{"compound": "Mn2CrV3(PO4)6", "space_group": "P1", "method": "r²SCAN+U", "isochoric heat capacity (50 K) [J/(mol K)]": 79, "isochoric heat capacity (100 K) [J/(mol K)]": 227, "isochoric heat capacity (200 K) [J/(mol K)]": 450, "isochoric heat capacity (298 K) [J/(mol K)]": 587, "isochoric heat capacity (600 K) [J/(mol K)]": 778, "isochoric heat capacity (1000 K) [J/(mol K)]": 850}
{"compound": "IrAgZn6", "space_group": "Pmm2", "method": "r2SCAN meta-GGA", "energy above hull [meV/atom]": 49, "cohesive energy [eV/atom]": 2.49, "states at Fermi level [per eV per atom]": 0.28, "unenhanced Sommerfeld coefficient [mJ/(mol K²)]": 5.28, "density [g/cm³]": 10.15, "formation energy with spin-orbit coupling [eV/atom]": -0.136}